Calculated properties

## BaSr2Bi2 (P-3m1), at 600 K
r2SCAN+rVV10 results
median phonon mean free path for heat conduction: 12 nm
median group velocity of heat-carrying phonons: 1.7 km s⁻¹
median relaxation time of heat-carrying phonons: 6.5 ps

## cubic C₃O₉Y₂ (I2₁3), substitutional N impurity at the O site, site 24c at 0.0 0.37 0.27
DFT-HSE06 results
ε(2+/3+) − Ev: 0.29 eV
Ec − ε(2+/3+): 7.44 eV
ε(+/2+) − Ev: 1.59 eV
Ec − ε(+/2+): 6.14 eV
ε(0/+) − Ev: 2.72 eV
Ec − ε(0/+): 5.01 eV

## MnCrF5 (C2/c)
PBEsol+DMFT results
max. long-lived d moment (PM state): 4.917 μB
maximum instantaneous local moment of a d shell: 4.925 μB

## tetragonal F₈Fr₃Pa (I4/mmm)
DFT-r2SCAN results
mean atomic volume: 24 Å3/atom

## rhombohedral PS₂Ti₂ (R3̄m), (0001) face
DFT-r2SCAN results
vacuum work function: 5.7 eV

## monoclinic Ge₂Hg₃K₂Te₈ (C2)
r2SCAN+rVV10 results
avg. Bader vol. (K): 22.5 Å^3
avg. Bader vol. (Hg): 29.6 Å^3
avg. Bader vol. (Ge): 19.6 Å^3
avg. Bader vol. (Te): 44.6 Å^3

## TmRh4B4 (P42/nmc)
DFT-r2SCAN results
reflectance at 450 nm: 53 %
reflectance at 550 nm: 51 %
reflectance at 633 nm: 54 %
reflectance at 650 nm: 56 %

## tetragonal AgBaSn (P4/nmm)
HSEsol results
theoretical bandgap: 0.0 eV

## cubic ordered InAs₀.₂₅P₀.₇₅ (P4̄3m)
r2SCAN+rVV10 and r2SCAN results
maximum squared thickness-shear coupling factor: 0.0 %
max. e31,f (clamped film): 0.01 C/m²
max. energy harvesting FoM: 0 GPa

## orthorhombic ordered Sn₀.₂₅Ge₀.₇₅O₂ (Immm), substitutional Al impurity at the Sn site
r2SCAN with HSE06 band edges results
remark: further charges may be stable
zero-phonon line for electron capture in charge state 0: 2.30 eV
lattice relaxation energy for electron capture by the 0 charge state: 1.13 eV
mean phonon energy of the q → q − 1 electron-capture transition with q = 0: 65 meV
lower bound on the Huang–Rhys factor S for electron capture in charge state 0: 17.4
classical activation energy for non-radiative electron capture by a centre of charge 0: 0.30 eV
PL peak position for radiative electron capture by the 0 charge state: 1.17 eV

## monoclinic Cu₃O₁₆P₄Sn (Pm)
DFT-r2SCAN results
principal component of the electric field gradient at the tin site: 12.9 ×10²¹ V/m²
EFG asymmetry (Sn): 0.04

## tetragonal Ga₂HfNb₂ (P4/mbm)
DFT-r2SCAN results
stiffness coefficient c11: 307 GPa
stiffness coefficient c12: 74.0 GPa
stiffness coefficient c13: 107 GPa
stiffness coefficient c33: 256 GPa
stiffness coefficient c44: 125 GPa
stiffness coefficient c66: 100 GPa

## Sc3Ga5O12 (Ia-3d), Sc vacancy
r2SCAN with HSE06 band edges results
spectral width of the emission at room temperature (e⁻ capture, initial q = -2): 0.75 eV

## monoclinic HfPtS₃Se₃Zr (Cm)
PET-OMAD-S+D3(BJ) (machine-learned potential) results
mean atomic volume: 20 Å3/atom

## orthorhombic CaCuSe₃Y (Cmcm)
DFT-r2SCAN results
mh* (∥ c): 0.55 m_e
hole mass along the a-axis: 1.0 m_e
hole effective mass along the b axis: 2.1 m_e

## monoclinic Mn₂V (C2/m)
DFT-PBEsol results
ΔEf: -0.1 eV per atom

## NaSbP2S6 (P21)
DFT-r2SCAN results
ΔEf: -0.5 eV per atom

## rhombohedral AlNaS₂ (R3m)
DFT-PBEsol results
193 nm refractive index: 2.413
extinction coefficient κ (λ = 193 nm): 1.744
orientationally averaged refractive index in the long-wavelength limit: 2.256
refractive index difference ne − no: -0.258

## GaAlSe3 (Cc)
r2SCAN+rVV10 and r2SCAN results
remark: signs depend on the cell's orientation
e31 component of the piezoelectric stress tensor: 0.01 C/m²
e32 component of the piezoelectric stress tensor: 0.00 C/m²
e33 component of the piezoelectric stress tensor: 0.03 C/m²
e35 component of the piezoelectric stress tensor: 0.00 C/m²

## trigonal ClCrTe (P3m1)
r2SCAN+rVV10 results
remark: the magnetic order is undecided
maximum local magnetic moment: 3.09 μB
magnetization: 0.47 T
magnetic energy difference ΔE = E_other − EFM (lowest-energy other order): 1 meV per magnetic atom

## tetragonal CInScTi₂ (P4/mmm)
optB88-vdW results
lowest optical phonon frequency at Γ (imaginary shown as negative): 129.4 cm-1

## orthorhombic Co₅Ta₂W (Pmmm), at 4 GPa
DFT-PBEsol results
DOS within ~0.2 eV of EF: 0.954 states/eV per atom

## tetragonal Ca₄PSi (P4/mmm)
DFT-r2SCAN results
theoretical bandgap: 0.0 eV

## NiRu4Ir7 (P-1)
DFT-r2SCAN results
partial DOS of Ni 3d states at EF per eV and Ni atom: 1.13
partial DOS of Ru 4d states at EF per eV and Ru atom: 1.07
partial DOS of Ir 5d states at EF per eV and Ir atom: 0.78